Simulation summary

Mn1 O6 Sr2 Te1 [I4/m] by PBEsol (remark: not the ground state) => cell volume V (20 atoms) 255.7 Å³
In4 Ir1 La1 Mg1 [P4/mmm] by r²SCAN => cell volume V 168.5 Å³, number of atoms in the cell 7, volume per atom 24.07 Å³
In2 Sb1 Se1 [P4/mmm] by r²SCAN => cell volume V 106.0 Å³, number of atoms in the cell 4, volume per atom 26.50 Å³
Al1 Ga1 Y1 Zn2 [F222] by LDA => cell volume V (20 atoms) 340.8 Å³, volume per atom 17.04 Å³
Cu2 Mo2 S5 [P$\bar{1}$] by r2SCAN+rVV10 => cell volume V 1229 Å³, number of atoms in the cell 72, volume per atom 17.07 Å³
Cu3 Pt1 [I4/mmm] by EAM (force field) => cell volume V 189.0 Å³, number of formula units Z 4
VFeBi [F-43m] by SevenNet-0 (machine-learned potential) => cell volume V (Z = 4) 211.7 Å³, volume per atom 17.64 Å³
Ca2 Mn1 O6 Ru1 [P2$_{1}$/m] by r2SCAN+U => cell volume V 224.8 Å³, number of atoms in the cell 20